* AlBNAs (P-6m2): PBE+D3(BJ) volume of the unit cell (Z = 1) 59.69 Å³, volume per atom 14.92 Å³
* HfSiO4 (I41/amd): PBE volume of the unit cell (24 atoms) 261.5 Å³, volume per atom 10.90 Å³
* Pd3AlPb2Cl2 (#44): optB88-vdW volume of the unit cell (16 atoms) 380.0 Å³
* gamma-N: r2SCAN+D3(BJ) (remark: doubtful: two programs disagree under rev-vdW-DF2) volume of the unit cell 76.24 Å³, number of atoms in the cell 4